DFT results

formula; symmetry; theory; result
Ga4O8Ti; C2/m, monoclinic; HSE; calculated minimum direct energy gap 4.27 eV
Ba2Ag8Se7; Pmn21; HSE; "calculated minimum direct energy gap 1.60 eV; calculated E_g (with SOC) 1.24 eV"
Fr2PoS2Sn; C2/m, monoclinic; r2SCAN+rVV10; "calculated minimum direct energy gap 1.56 eV; calculated E_g (with SOC) 1.17 eV; calculated lowest direct bandgap including spin-orbit interaction 1.39 eV"
Cl2CrF4Rb2; I4/mmm, tetragonal; HSE; calculated minimum direct energy gap 2.65 eV
NbO(PO4); P4/n; r²SCAN; calculated minimum direct energy gap 4.03 eV
S5Tl2U2; Cmce, orthorhombic; HSE; calculated minimum direct energy gap 1.77 eV
Br4RbTl2; P2/m, monoclinic; HSE; "calculated minimum direct energy gap 0.75 eV; calculated E_g (with SOC) 0.58 eV"
AlCa3N3; Cmce, orthorhombic; HSE; "calculated minimum direct energy gap 3.37 eV; calculated E_g (with SOC) 3.31 eV"